Calculated properties

VCrRbCl6, (11-20)-cut slab, ≈9 Å thick, Cl → F substitution at the outermost Cl sites; PBEsol (remark: doubtful: the cells may differ in a second way, such as a distortion that only some of them made, so their differences needn't come from the stated change); ionization potential 4.13 eV
6H-perovskite MgBa3Sb2O9 (10-12) surface, 2 O termination above half a plane of Ba4O2, O, Sb and BaO, from the bulk band edges; HSE06; surface ionization potential 6.61 eV
ordered Ba0.5Ca0.5O2 (001) surface in P-1, CaO2 termination above O, from the bulk band edges; HSE06; surface ionization potential 4.54 eV
BaSr3S4 in P4/mmm, (110) surface, 6.1 Å film; PBEsol+D3(BJ); surface ionization potential 4.00 eV